Formula, Space group, Functional, Total magnetization [μB per formula unit]
CrCo2, "Cm, no. 8", DFT-PBEsol, 0.42
YCu4Zn2, "I4/mmm, no. 139", DFT-PBEsol, 0.00
K2LiLuSb2, "P-4m2, no. 115", DFT (r2SCAN), 0.00
NbReO6, "I4, no. 79", r2SCAN+rVV10, 0.00